First-principles data

When TiNiCuAl (#216) (at p = 12 GPa) is calculated with DFT-LDA, the volume per atom is 11.7 Å^3/atom.
When Na3Ba(O2)4 (#139) is calculated with r2SCAN meta-GGA, the dNN(O–O) is 1.37 Å, the minimum Na–O interatomic distance is 2.35 Å and the minimum Ba–O interatomic distance is 2.74 Å.
When Zr2MoO6 (#2) is calculated with r²SCAN+U, the average electron effective mass is 2.50 m0.
When V3Rh (#223) is calculated with r2SCAN meta-GGA, the Tc assuming an effective Coulomb repulsion μ* of 0.10 is 0.00 K and the Tc assuming an effective Coulomb repulsion μ* of 0.16 is 0.00 K.
When ScAgAl (#187) is calculated with r2SCAN meta-GGA, the incompressibility is 90 GPa.
We ran r2SCAN meta-GGA on Ca4Hf4O11 (#6) and found that its ⟨q_Bader⟩(Ca) is 1.56 e, its ⟨q_Bader⟩(Hf) is 2.38 e and its ⟨q_Bader⟩(O) is -1.43 e.
We ran r2SCAN meta-GGA on Hf2PdPt5 (#55) and found that its PDOS(EF) of hafnium 5d orbitals per eV per atom of Hf is 0.033, its PDOS(EF) of palladium 4d orbitals per eV per atom of Pd is 0.021 and its PDOS(EF) of platinum 5d orbitals per eV per atom of Pt is 0.021.
We ran PBE+D3 on spinel ZnCr2O4 and found that its Cr spin magnetic moment ms is 2.32 Bohr magnetons.
We ran r2SCAN meta-GGA on the (121) surface of Nb5Mn4P4 (#87) (Mn-terminated, with P and Mn beneath) and found that its outward displacement of the outermost Mn atoms relative to the slab centre is 0.02 Å.
We ran r2SCAN meta-GGA on Ca4PdAu3 (#139) and found that its formation energy is -0.78 eV/atom.
We ran r2SCAN meta-GGA on a random substitutional alloy of La0.75Y0.25B4 (#127) and found that its formation energy is -0.63 eV/atom.
We ran r²SCAN+rVV10 on Bi2O2(C4O4) (#12) and found that its electron effective mass m* (in-plane) is 2.6 m0, its electron density-of-states effective mass is 6.2 m0, its electron effective density of states (Nc) at 300 K is 3.9e+20 cm⁻³, its energy separation between the two lowest conduction bands is 0.02 eV, its effective mass (holes) is 0.73 m0 and its in-plane effective mass of holes is 0.60 m0.
We ran r²SCAN+rVV10 on KHgTlSe (#216) and found that its convex hull distance ΔE_hull is 60 meV per atom, its E_coh is 2.28 eV/atom, its calculated density is 7.51 g/cm3 and its heat of formation with spin-orbit effects included is -0.563 eV/atom.
When Pd7S4 (#18) is calculated with r2SCAN meta-GGA, the ρλ along the worst axis is 37.0 ×10⁻¹⁶ Ω m².
We ran r²SCAN+rVV10 on amorphous Ga17Se83 and found that its mass density (ρ) is 4.444 g/cm3, its E-modulus is 17.995 GPa, its average coordination number is 2.479, its average bond length d_avg is 2.397 Å and its formation energy relative to the pure elements is -0.187 eV/atom.
We ran r²SCAN+rVV10 on Ga2Se2S (#44) (temperature: 600 K) and found that its lattice thermal conductivity κL is 4.5 W m⁻¹ K⁻¹, its kL (no isotope scattering) is 4.5 W m⁻¹ K⁻¹, its phonon thermal conductivity for a grain size of 100 nm is 3.2 W m⁻¹ K⁻¹, its lattice thermal diffusivity αL is 2.6 mm²/s, its volumetric specific heat at constant volume is 1.71 MJ/(m³ K) and its heat-capacity-weighted anharmonic linewidth-to-frequency ratio in percent is 2.3.